compound & symmetry & functional & result \\
\hline
MnTa$_3$Te$_8$ & No. 160 & r²SCAN+rVV10 & magnitude of the Mn spin magnetic moment with spin-orbit coupling 3.38 Bohr magnetons; magnitude of the Ta spin magnetic moment with spin-orbit coupling 0.31 Bohr magnetons; total spin magnetization with SOC 1.57 μB per formula unit \\
CuHfF$_6$ & No. 12 & r²SCAN+U & magnitude of the Cu spin magnetic moment with spin-orbit coupling 0.84 Bohr magnetons \\
Ti$_2$PdPt & No. 65 & DFT-r2SCAN & magnitude of the Ti spin magnetic moment with spin-orbit coupling 0.64 Bohr magnetons \\
Co2IrGa & F-43m & DFT-r2SCAN & magnitude of the Ir spin magnetic moment with spin-orbit coupling 0.34 Bohr magnetons; total spin magnetization with SOC 3.86 μB per formula unit \\